Calculated properties

Cs4IrO5 (space group I4, no. 79) was studied in r2SCAN meta-GGA, where its mass per unit volume equals 5.76 g cm⁻³, its energy relative to the most stable decomposition products equals 35 meV atom⁻¹ and its atomization energy per atom equals 3.69 eV atom⁻¹.
MgReO3 (space group R3c) was studied in r2SCAN meta-GGA, where its mass per unit volume equals 8.03 g cm⁻³, its energy relative to the most stable decomposition products equals 121 meV atom⁻¹ and its atomization energy per atom equals 5.61 eV atom⁻¹.
Ca2Fe2O7 (space group Fd-3m, no. 227) was studied in r2SCAN meta-GGA, where its mass per unit volume equals 4.23 g cm⁻³, its energy relative to the most stable decomposition products equals 89 meV atom⁻¹, its atomization energy per atom equals 5.02 eV atom⁻¹ and its DOS at the Fermi level equals 0.10 per eV per atom.
Fe72B20Co8 glass was studied in r2SCAN meta-GGA (remark: a learned potential made the glass), where its dens. equals 7.46 g cm⁻³.
Within r2SCAN meta-GGA, TiFeSi (space group P-62m, no. 189) is found to have a mass per unit volume of 5.53 g cm⁻³, an energy relative to the most stable decomposition products of -33 meV atom⁻¹, an atomization energy per atom of 5.32 eV atom⁻¹ and a DOS at the Fermi level of 0.45 per eV per atom. Experiment gives TiFeSi (ordered Fe2P-type superstructure, orthorhombic, Ima2) a density of 5.51 g/cm³ (X-ray density).
Within r2SCAN meta-GGA, amorphous Fe82B10P8 (remark: a learned potential made the glass) is found to have a mass density ρm of 7.266 g cm⁻³, an average coordination number of 12.195, a mean bond distance of 2.520 Å and a formation energy relative to the pure elements of -0.009 eV atom⁻¹.
Fe2RuCo5Ni2 (space group Cm, no. 8) was studied in DFT (PBEsol), where its mass per unit volume equals 9.616 g cm⁻³, its avg. NN distance rNN equals 2.436 Å, its lattice parameter a equals 15.21 Å, its lattice parameter b equals 2.496 Å, its lattice parameter c equals 5.885 Å and its cell angle beta (conventional cell) equals 105.0 degrees.
Er(OH)Se (space group P213, no. 198) was studied in r²SCAN+rVV10, where its mass per unit volume equals 7.28 g cm⁻³ and its energy relative to the most stable decomposition products equals 2 meV atom⁻¹.
Within r2SCAN meta-GGA, LiReO4 (space group F-43m) is found to have a mass per unit volume of 2.27 g cm⁻³, an energy relative to the most stable decomposition products of 27 meV atom⁻¹ and an atomization energy per atom of 5.38 eV atom⁻¹. In experiments on LiReO4 (phase not stated), the density is 4.61 g/cm³.
Within r2SCAN meta-GGA, BaMg6Zn2 (space group P4/mmm, no. 123) is found to have a mass per unit volume of 3.12 g cm⁻³, an energy relative to the most stable decomposition products of 28 meV atom⁻¹, an atomization energy per atom of 1.79 eV atom⁻¹ and a DOS at the Fermi level of 0.49 per eV per atom.
Within r²SCAN+U, Li4Mn8Fe3AlO16 (space group P-4m2) is found to have a mass per unit volume of 3.94 g cm⁻³ and an energy relative to the most stable decomposition products of 27 meV atom⁻¹.
In2TiF6 (space group P-3m1, no. 164) was studied in r2SCAN meta-GGA, where its mass per unit volume equals 4.49 g cm⁻³, its energy relative to the most stable decomposition products equals 24 meV atom⁻¹ and its atomization energy per atom equals 4.51 eV atom⁻¹.
Within r²SCAN+rVV10, Na2InBi2 (space group C2/m, no. 12) is found to have a mass per unit volume of 6.28 g cm⁻³, an energy relative to the most stable decomposition products of 29 meV atom⁻¹, an atomization energy per atom of 2.32 eV atom⁻¹ and a DOS at the Fermi level of 0.15 per eV per atom.
Within r2SCAN meta-GGA, antiperovskite FeCo3N is found to have a mass per unit volume of 7.98 g cm⁻³, an energy relative to the most stable decomposition products of 84 meV atom⁻¹, an atomization energy per atom of 4.73 eV atom⁻¹ and a DOS at the Fermi level of 0.65 per eV per atom.
Within r2SCAN meta-GGA, Tb3Pt4Si4 (space group Immm, no. 71) is found to have a mass per unit volume of 11.12 g cm⁻³, an energy relative to the most stable decomposition products of 8 meV atom⁻¹ and a DOS at the Fermi level of 0.57 per eV per atom.
AlMoO4 (space group Cmmm, no. 65) was studied in r²SCAN+U, where its mass per unit volume equals 5.17 g cm⁻³.